With r²SCAN+U, we obtain for CoRhF6 (space group C2) a stiffness coefficient c$_{11}$ of 95.2 GPa, a stiffness coefficient c$_{12}$ of 43.1 GPa, a stiffness coefficient c$_{13}$ of 55.6 GPa, a stiffness coefficient c$_{22}$ of 107 GPa, a stiffness coefficient c$_{23}$ of 55.9 GPa and a stiffness coefficient c$_{33}$ of 125 GPa.
With HSE06 + spin-orbit coupling, we obtain for electrons in L12 LuAl3 (space group Pm-3m) a thermoelectric power at 900 K and a carrier density of 1e+18 cm⁻³ of 1 μV/K, a thermoelectric power at 900 K and a carrier density of 1e+19 cm⁻³ of 1 μV/K, a thermoelectric power at 900 K and a carrier density of 1e+20 cm⁻³ of 1 μV/K and a thermoelectric power at 900 K and a carrier density of 1e+21 cm⁻³ of 1 μV/K.
With r²SCAN+D4, we obtain for VS2I2 (space group P-1) a sliding barrier ΔE$_{slide}$ of 0.84 meV/Å^2.
Calculations on Ca$_{5}$B$_{3}$N$_{6}$ (space group Im$\bar{3}$m) with DFT-r2SCAN yield a magnitude of the N quadrupole coupling constant of 0.939 MHz and a position of the highest-frequency peak in the nitrogen NQR spectrum of 0.704 MHz.
With DFT-r2SCAN, we obtain for BiAu$_{4}$Ca$_{5}$ (space group P4/mmm) a bulk modulus B of 52 GPa.
Calculations on BiBa$_{6}$P$_{2}$Br$_{3}$ (space group C2/m) with r²SCAN+rVV10 yield an E$_{hull}$ of 32 meV/atom, a cohesive energy E$_{c}$ of 4.07 eV atom⁻¹, a ρ$_{calc}$ of 4.76 g/cm³ and a heat of formation with spin-orbit effects included of -1.784 eV atom⁻¹.
Calculations on HgPbAg$_{2}$Cl$_{6}$ (space group R3) with r²SCAN+rVV10 yield a band center ε_5d − E$_{VBM}$ of occupied Hg states of -6.20 eV, a Cl 3p orbital occupancy per atom of 5.6 and a band center ε_3p − E$_{VBM}$ of occupied Cl states of -2.87 eV.
Calculations on the (010) surface of Cs2KRh(CN)6 (space group P21/c) (ending in N over CN and C, from the bulk band edges) with DFT-r2SCAN yield a surface electron affinity of 2.14 eV.
With DFT-HSE06, we obtain for Sc2SeSF2 (space group P21/m) (4 + 4 superlattice) a volume of 14.4 Å³ per atom.
Calculations on AlGaS$_{2}$Se(010) surface (space group Cm) (5.6 Å thick) with DFT-HSE06 (remark: doubtful: the cells may differ in a second way, such as a distortion that only some of them made, so their differences needn't come from the stated change) yield a theoretical direct gap E$_{g}$,dir of 3.325 eV.
With r²SCAN + spin-orbit coupling, we obtain for SnSrSe$_{2}$ (space group R$\bar{3}$m) a valence-band spin-splitting energy of 0.00 meV, a valence-band spin-splitting constant of 0.00 eV Å, a CB spin splitting of 0.00 meV and a spin-splitting coefficient α$_{CB}$ of 0.00 eV Å.
Calculations on BiCu$_{2}$Pd$_{5}$Sr$_{2}$ (space group P4/mbm) with DFT-r2SCAN yield an avg. Bader charge (Sr) of 1.36 e, an avg. Bader charge (Pd) of -0.54 e, an avg. Bader charge (Cu) of -0.03 e and an avg. Bader charge (Bi) of 0.06 e.
With HSE06+D3, we obtain for C$_{8}$H$_{7}$SbO$_{2}$ (space group P2$_{1}$) a theoretical VBM–CBM gap of 3.29 eV.
With r²SCAN+rVV10, we obtain for a neutral Sb vacancy defect (VSb) in Sr$_{2}$Sb (space group I4/mmm) (in the antimony-rich limit) an unrelaxed formation energy E$_{f}$ of 4.38 eV.
Calculations on AlCo$_{2}$Si$_{2}$ (space group P$\bar{3}$m1) with DFT-r2SCAN yield a Co 3d contribution to N(E$_{F}$) in states per eV per Co atom of 0.44, an Al 3p contribution to N(E$_{F}$) in states per eV per Al atom of 0.12 and a Si 3p contribution to N(E$_{F}$) in states per eV per Si atom of 0.12.
Calculations on ZnLa$_{2}$BaS$_{5}$ (space group I4/mcm) with r²SCAN + spin-orbit coupling yield an intrinsic Seebeck coefficient at 900 K with DOS scattering of -781 μV/K.
With DFT (LDA), we obtain for Al$_{3}$Ga$_{3}$TeSe$_{2}$S$_{3}$ (space group P31m) ((0001) plane strained biaxially by +1%) a volume of 23.5 Å³ per atom.
Calculations on CsMoO$_{6}$P (space group Fddd) with DFT-r2SCAN yield a band gap pressure coefficient of 43.8 meV/GPa, a theoretical change in band gap per unit volumetric strain of -2.16 eV and a bulk modulus −V(∂P/∂V) of 49.5 GPa.
Calculations on AlFe$_{2}$VB$_{4}$ (space group Pmmm) with DFT-r2SCAN yield a bulk modulus B of 242 GPa.
With DFT-HSE06, we obtain for Pt3V(SO4)4 (space group P-1) a theoretical VBM–CBM gap of 3.05 eV.
With DFT-HSE06, we obtain for Ta3Au (space group P4/mmm) (remark: doubtful: it includes the strain energy of another functional's geometry) a ΔE$_{f}$ of -0.04 eV atom⁻¹.
Calculations on V2Mn4Al3 (space group P-3m1) with DFT-r2SCAN yield a net spin moment of 0.00 Bohr magnetons per atom.
With DFT-r2SCAN, we obtain for HfNbInC (space group P-3m1) a volume of 16.7 Å³ per atom.
With DFT-PBEsol, we obtain for zinc-blende MgSe (space group F-43m) (temperature: 300) a lattice thermal conductivity κ$_{l}$ parallel to c at T = 300 K from Boltzmann transport calculations with the PBEsol functional of 18.25 W/m-K.
With r²SCAN+rVV10, we obtain for HgMg$_{2}$Se$_{3}$ (space group Cc) a m$_{e}$* (DOS) of 0.18 m_0, an effective density of states at the conduction band edge at 300 K of 2e+18 cm⁻³, an energy difference between the first and second conduction bands of 1.15 eV, a hole effective mass of 1.1 m_0, a valence-band density-of-states effective mass of 2.6 m_0 and a valence-band effective DOS at 300 K of 1.1e+20 cm⁻³.
With DFT-r2SCAN, we obtain for In$_{2}$ZnIr (space group P6$_{3}$/mmc) a DOS within ~0.4 eV of E$_{F}$ of 0.219 states/eV per atom.
Calculations on a complex of a W atom occupying a Hf lattice site and a Ba atom occupying a Hf lattice site (WHf–BaHf) in monoclinic HfO$_{2}$ (space group P2$_{1}$/c) with DFT-HSE06 (remark: some electrons of Ba_Hf–W_Hf(-3) may be the host's own) yield a triple acceptor level (3-/2-) above E$_{v}$ of 5.51 eV and a triple acceptor level (3-/2-) below E$_{c}$ of 0.18 eV.
Calculations on AuPt$_{4}$Ni$_{5}$ (space group P4/mmm) with DFT-r2SCAN yield a net spin moment of 0.58 Bohr magnetons per atom.
With DFT-r2SCAN, we obtain for Zn$_{5}$Au$_{4}$Sr$_{2}$ (space group Fmmm) a hyperbolic bandwidth of 0.00 eV and an average interband ε₂ between 800 and 2500 nm of 42.
With r²SCAN+rVV10, we obtain for SrMoO$_{4}$(001)/Bi$_{2}$MoO$_{6}$(100) a work of separation per unit area of 1.01 J/m2, a smallest cross-interface atomic separation of 2.34 Å and a dipole potential step across the interface of -0.113 eV.
With DFT-r2SCAN, we obtain for In$_{9}$Rh$_{4}$Tm$_{11}$ (space group Cmmm) a volume of 23.2 Å³ per atom.
With r²SCAN+rVV10 shifted to the HSE06 gap, we obtain for C$_{20}$H$_{11}$ClN$_{2}$O$_{2}$ (space group P$\bar{1}$) a threshold energy for direct absorption of 1 per micrometer of 3.57 eV, a theoretical absorption threshold measured from the band-gap energy of 0.05 eV, a threshold energy for direct absorption of 10 per micrometer of 3.62 eV, an α$_{dir}$(589 nm) of 0.00 per μm and a limiting efficiency of a 0.5-micrometre-thick solar cell based on the direct absorption spectrum of 1.0 %.